Calculated properties

Crystal & Space group & Case & Functional & Remark & Result & lab value \\
\hline
Sr3SSe2 & #164 & - & PET-MAD-S 1.6 (machine-learned potential) & - & elastic modulus C44 38.37 GPa; isotropic Poisson ratio (VRH) 0.227; speed of sound (longitudinal, polycrystalline) 4.601 km/s; speed of sound (shear waves, polycrystal) 2.736 km/s; Debye temperature ΘD from the average sound velocity 291.1 K & - \\
ordered CdPbS0.5Se1.5 & #156 & - & SevenNet-0 (machine-learned potential) & - & elastic modulus C44 1.90 GPa; isotropic Poisson ratio (VRH) 0.424 & - \\
Sr3ZnN2O & P4/mmm & - & PET-OMAD-S (machine-learned potential) & - & elastic modulus C44 30.51 GPa; isotropic Poisson ratio (VRH) 0.260; speed of sound (longitudinal, polycrystalline) 5.183 km/s; speed of sound (shear waves, polycrystal) 2.953 km/s; Debye temperature ΘD from the average sound velocity 373.0 K & - \\
platinum selenide (PtSe) & #131 & - & PET-OMAD-S (machine-learned potential) & - & elastic modulus C44 12.64 GPa; isotropic Poisson ratio (VRH) 0.419; speed of sound (longitudinal, polycrystalline) 3.482 km/s; speed of sound (shear waves, polycrystal) 1.299 km/s; Debye temperature ΘD from the average sound velocity 158.3 K & - \\
ordered ZnS0.8Te0.2 & #82 & - & PET-OMat-S+D3(BJ) (machine-learned potential) & - & elastic modulus C44 42.53 GPa; isotropic Poisson ratio (VRH) 0.306; speed of sound (longitudinal, polycrystalline) 4.867 km/s; speed of sound (shear waves, polycrystal) 2.572 km/s; Debye temperature ΘD from the average sound velocity 310.4 K & - \\
WFePt2 & P4/mmm & - & EAM (force field) & - & elastic modulus C44 69.51 GPa; isotropic Poisson ratio (VRH) 0.383; speed of sound (longitudinal, polycrystalline) 3.846 km/s; speed of sound (shear waves, polycrystal) 1.675 km/s; Debye temperature ΘD from the average sound velocity 230.1 K & - \\
LaScPtSi2 & I-4m2 & - & PET-MAD-S 1.6 (machine-learned potential) & - & elastic modulus C44 47.95 GPa; isotropic Poisson ratio (VRH) 0.283; speed of sound (longitudinal, polycrystalline) 4.681 km/s; speed of sound (shear waves, polycrystal) 2.576 km/s; Debye temperature ΘD from the average sound velocity 315.5 K & - \\
Sc-Mn-In compound ScMn2In4 & #139 & - & MACE-MPA-0 (machine-learned potential) & - & elastic modulus C44 29.80 GPa; isotropic Poisson ratio (VRH) 0.273; speed of sound (longitudinal, polycrystalline) 3.875 km/s; speed of sound (shear waves, polycrystal) 2.164 km/s; Debye temperature ΘD from the average sound velocity 262.1 K & - \\
Ti-Ta compound TiTa4 & #166 & - & EAM (force field) & - & elastic modulus C44 53.51 GPa; isotropic Poisson ratio (VRH) 0.337; speed of sound (longitudinal, polycrystalline) 4.176 km/s; speed of sound (shear waves, polycrystal) 2.072 km/s; Debye temperature ΘD from the average sound velocity 264.6 K & - \\
ordered Ge0.2Si0.8 & #141 & - & PET-MAD-S 1.6 (machine-learned potential) & - & elastic modulus C44 65.46 GPa; isotropic Poisson ratio (VRH) 0.239; empirical-model Hv 8.010 GPa; speed of sound (longitudinal, polycrystalline) 7.209 km/s; speed of sound (shear waves, polycrystal) 4.222 km/s; Debye temperature ΘD from the average sound velocity 508.0 K & Ge0.2Si0.8 (alloy, Fd-3m): Poisson's ratio 0.235 (polycrystal, n-type, ball milled and hot pressed), nanoindentation hardness 13.7 GPa (polycrystal, n-type, ball milled, spark plasma sintered) \\
strontium iron carbide (SrFe2C2) & #139 & - & MACE-MPA-0 (machine-learned potential) & - & elastic modulus C44 28.13 GPa; isotropic Poisson ratio (VRH) 0.296; speed of sound (longitudinal, polycrystalline) 6.054 km/s; speed of sound (shear waves, polycrystal) 3.259 km/s; Debye temperature ΘD from the average sound velocity 459.6 K & - \\
rubidium lithium tungsten oxide (RbLiWO4) & #173 & same cell size and shape as RbLiCrO4 & PET-OMat-S (machine-learned potential) & - & elastic modulus C44 13.63 GPa; isotropic Poisson ratio (VRH) 0.361; speed of sound (longitudinal, polycrystalline) 3.558 km/s; speed of sound (shear waves, polycrystal) 1.658 km/s; Debye temperature ΘD from the average sound velocity 215.2 K & - \\
nickel copper germanide (Ni2Cu2Ge) & #164 & - & SevenNet-0 (machine-learned potential) & - & elastic modulus C44 30.14 GPa; isotropic Poisson ratio (VRH) 0.387; speed of sound (longitudinal, polycrystalline) 4.731 km/s; speed of sound (shear waves, polycrystal) 2.033 km/s; Debye temperature ΘD from the average sound velocity 290.8 K & - \\
ordered In0.4Ga0.6As0.8Sb0.2 & #160 & - & PET-OMAD-S (machine-learned potential) & - & elastic modulus C44 24.74 GPa; isotropic Poisson ratio (VRH) 0.286; empirical-model Hv 3.967 GPa; speed of sound (longitudinal, polycrystalline) 3.999 km/s; speed of sound (shear waves, polycrystal) 2.188 km/s; Debye temperature ΘD from the average sound velocity 245.1 K & - \\
ordered Rb0.5K0.5AgSe & #164 & - & optPBE-vdW & - & elastic modulus C44 13.49 GPa; isotropic Poisson ratio (VRH) 0.258; speed of sound (longitudinal, polycrystalline) 3.267 km/s; speed of sound (shear waves, polycrystal) 1.866 km/s; Debye temperature ΘD from the average sound velocity 200.0 K & - \\
Ag-Cu compound Ag7Cu & #139 & - & SevenNet-l3i5 (machine-learned potential) & - & elastic modulus C44 32.88 GPa; isotropic Poisson ratio (VRH) 0.389; speed of sound (longitudinal, polycrystalline) 3.643 km/s; speed of sound (shear waves, polycrystal) 1.553 km/s; Debye temperature ΘD from the average sound velocity 201.8 K & - \\
Pb4CdS3Se2 & #160 & - & MACE-MPA-0 (machine-learned potential) & - & elastic modulus C44 24.95 GPa; isotropic Poisson ratio (VRH) 0.335; speed of sound (longitudinal, polycrystalline) 3.138 km/s; speed of sound (shear waves, polycrystal) 1.564 km/s; Debye temperature ΘD from the average sound velocity 174.2 K & - \\
titanium iron antimonide (TiFeSb) & #186 & - & SevenNet-0 (machine-learned potential) & doubtful: it relaxed to a cell whose proportions differ from the given one's by over 8% & elastic modulus C44 38.83 GPa; isotropic Poisson ratio (VRH) 0.399; speed of sound (longitudinal, polycrystalline) 4.662 km/s; speed of sound (shear waves, polycrystal) 1.914 km/s; Debye temperature ΘD from the average sound velocity 252.4 K & - \\
hafnium platinum selenide (Hf2PtSe6) & #164 & - & rVV10 & - & elastic modulus C44 13.04 GPa; isotropic Poisson ratio (VRH) 0.241 & - \\
barium yttrium selenide (BaY2Se3) & #164 & atomic ordering with P-3m1 symmetry & SevenNet-0 (machine-learned potential) & - & elastic modulus C44 32.32 GPa; highest Γ-point phonon frequency of the simulation cell 172.7 cm-1; energy relative to the C2/m ordering -6.470 meV atom⁻¹; isotropic Poisson ratio (VRH) 0.338; speed of sound (longitudinal, polycrystalline) 3.847 km/s; speed of sound (shear waves, polycrystal) 1.902 km/s & - \\
HfIn2Ga & I-4m2 & - & PET-OMat-S (machine-learned potential) & - & elastic modulus C44 27.88 GPa; isotropic Poisson ratio (VRH) 0.312; speed of sound (longitudinal, polycrystalline) 3.544 km/s; speed of sound (shear waves, polycrystal) 1.851 km/s; Debye temperature ΘD from the average sound velocity 223.3 K & - \\
Zr2Sn & I4/mmm & - & MACE-MPA-0 (machine-learned potential) & - & elastic modulus C44 76.88 GPa; isotropic Poisson ratio (VRH) 0.350 & - \\
rubidium thallium lead chloride (RbTlPb2Cl6) & #146 & - & PET-MAD-S 1.6 (machine-learned potential) & - & elastic modulus C44 7.81 GPa; isotropic Poisson ratio (VRH) 0.378; speed of sound (longitudinal, polycrystalline) 2.489 km/s; speed of sound (shear waves, polycrystal) 1.103 km/s; Debye temperature ΘD from the average sound velocity 114.1 K & - \\
chalcopyrite ZnGeAs2 & #122 & at 0.5 GPa & vdW-DF2 & - & elastic modulus C44 38.79 GPa; isotropic Poisson ratio (VRH) 0.238; speed of sound (longitudinal, polycrystalline) 4.335 km/s; speed of sound (shear waves, polycrystal) 2.543 km/s; Debye temperature ΘD from the average sound velocity 284.8 K & ZnGeAs2 (I-42d) at ambient pressure: transverse speed of sound 2.73 km/s, Debye temperature 263 K (from elastic constants) \\